Simulation summary

At the DFT (r2SCAN) level, NaBr3 in P-1 (remark: without LO-TO splitting) shows a highest phonon wavenumber at q = 0 (without LO–TO splitting) of 193 cm⁻¹.
According to DFT (r2SCAN), the (10-10) surface of AlZr4N3 in P63/mmc (remark: on (10−10), with the saddle 0.53 eV below the gas) has a dissociative adsorption barrier of gas-phase H2O (r2SCAN) of 0.00 eV.
According to DFT (r2SCAN), Ti5Bi in P-62m has a DOS(EF) (with SOC) of 0.99 per eV per atom.
According to r2SCAN+rVV10, YFe in R-3m has a spectral reflectance R(λ) at 450 nm of 53 %, a spectral reflectance R(λ) at 550 nm of 50 %, a spectral reflectance R(λ) at 633 nm of 48 % and a spectral reflectance R(λ) at 650 nm of 47 %.
At the Meep, on r2SCAN with the gap of HSE06 level, Li4MnSn2Se7 in Cc shows a 365 nm extinction ratio as a wire-grid polarizer of 6.1 dB and a TM transmittance of the wire-grid polarizer at 365 nm of 85 %.
At the DFT (r2SCAN) level, Ag3Rh2NpS6 in C2/m shows a calculated direct band gap of 0.31 eV.
According to r2SCAN shifted to the HSE06 gap, KSbO3 in Fd-3m has a threshold energy for direct absorption of 10 per micrometer of 4.75 eV, a direct-transition absorption coefficient α(589 nm) of 0.00 per μm and a photovoltaic efficiency limit of a 0.5 μm film from direct optical transitions of 0.1 %.
At the r2SCAN+rVV10 level, a RuSi(110)/PbZrO3(100) junction shows a work of separation per unit area of 1.34 J m⁻², a minimum distance across the interface d_min of 1.61 Å and an interface dipole of 1.21 eV.
According to r2SCAN+rVV10, Cs3La2AcSe6 in C2/m has an E_above_hull of 2 meV atom⁻¹, a cohesive energy of 4.67 eV/atom, a mass density of 5.21 g/cm^3 and an energy of formation including the spin-orbit interaction of -2.096 eV/atom.
According to DFT (PBEsol), VMo3N4 in P-3m1 has a C33 of 803.7 GPa, a C44 of 246.3 GPa, a VRH Poisson's ratio of 0.237, an isotropic aggregate VP of 8.949 km/s, a vt (polycrystal) of 5.253 km/s and a Debye temperature from elastic constants of 819.0 K.
Measurements on BaO (Fm-3m) find a smallest direct gap of 3.98 eV (NaCl type, single crystal, 2 K, direct gap at X point). According to DD-r2SCANH with spin-orbit coupling, B1 BaO (on the r2SCAN structure) has a calculated direct band gap of 4.29 eV.
According to DFT (r2SCAN), Hf2In5 in P4/mbm has an imaginary part of the interband dielectric function at 0.5 eV of 61, an imaginary part of the interband dielectric function at 0.75 eV of 40, an imaginary part of the interband dielectric function at 1 eV of 40, an imaginary part of the interband dielectric function at 1.25 eV of 31, an imaginary part of the interband dielectric function at 1.5 eV of 29 and an imaginary part of the interband dielectric function at 2 eV of 21.
According to DFT (r2SCAN), Ba4Cd3Tl in I4/mmm has a wavelength of the reflectance dip of 740 nm and a reflectivity at the bottom of the spectral dip of 55 %.
At the DFT (r2SCAN) level, Sc3P in Pnma shows an imaginary part of the interband dielectric function at 3 eV of 6.8 and an imaginary part of the interband dielectric function at 5 eV of 8.6.
According to DFT (r2SCAN), Ti4NiIr in P4/mmm has an average volume of nickel atoms by Bader partitioning of 18.0 Å³ and an average volume of iridium atoms by Bader partitioning of 22.2 Å³.
According to hybrid DFT (HSE06), TlHg2InCl4 in P1 has a calculated band-gap energy of 1.67 eV.
According to DFT (LDA), LaAu2B2C in I4/mmm has a formation enthalpy of -0.28 eV/atom.
According to DFT (r2SCAN), SrZnO2 in Pnma has an E_above_hull of 0.0 meV atom⁻¹, a cohesive energy of 4.56 eV/atom and a mass density of 5.59 g/cm^3.
At the DFT (r2SCAN) level, the (110) surface of UV2Al20 in Fd-3m (ending in half a plane of VAl over 2 Al) shows a surface energy σ of 1.38 J m⁻².
At the r2SCAN+rVV10 level, Ba7BiSb2O2 in I4/mmm shows an optical dielectric constant (real part, 633 nm) of 9.5 and an imaginary part of the relative permittivity at 633 nm of 3.3.
At the r2SCAN with HSE06 band edges level, NiGe on Si(001) shows an Ec − EF at the interface of 0.56 eV and an EF − Ev at the interface of 0.56 eV.
At the HSE06+BSE level, NaYAs2O7 in C2 (+2% uniaxial strain along [100]) shows a binding energy of the lowest Q = 0 exciton of 1.229 eV, a lowest dipole-allowed exciton energy of 4.635 eV and a n at 589 nm including e–h interaction of 1.805.
According to hybrid DFT (HSE06), CsTl2PbCl5 in Immm has a calculated band-gap energy of 3.48 eV.
At the DFT (r2SCAN) level, Rh2CoAl in P4/mmm shows a free-carrier plasma energy without interband screening of 4.79 eV, a lowest principal unscreened plasma frequency of 4.03 eV, an energy of the lowest-lying plasmon of 18.35 eV, an opaque-surface solar absorptance α_sol of 41 %, a T_lum (film thickness 10 nm) of 19 % and a hyperbolic window width of 0.00 eV.